DFT results

| crystal | symmetry | functional | remark | largest site-resolved magnetic moment [Bohr magnetons] | μ0M [T] | abs(P(EF)) [%] | E(lowest non-FM order) − E(FM) [meV per magnetic atom] |
|---|---|---|---|---|---|---|---|
| Ta3Fe2Si | C2 | DFT-r2SCAN | the magnetic order is undecided | 2.26 | 0.18 | 1 | -5 |